DFT results

At the r2SCAN meta-GGA level, the (010) surface of SrAuAl2 (Cmcm) (ending in Sr over 2 Al) shows an isotropic part of the surface stress tensor (positive for tension) of 0.3 N/m.
At the r2SCAN meta-GGA level, the (010) surface of YPdAu2 (Pmmn) (ending in half a plane of Au over YPd) shows an isotropic part of the surface stress tensor (positive for tension) of 2.5 N/m.
At the r2SCAN meta-GGA level, the Mo3NaSe3 (10-10) surface (P63/m) (top layer Se, then Na) shows an isotropic part of the surface stress tensor (positive for tension) of 0.0 N/m.
At the r2SCAN meta-GGA level, the PdMg4Y5 (101) surface (P4/mmm) (top layer YMg, then YMg and YPd) shows an isotropic part of the surface stress tensor (positive for tension) of 1.2 N/m.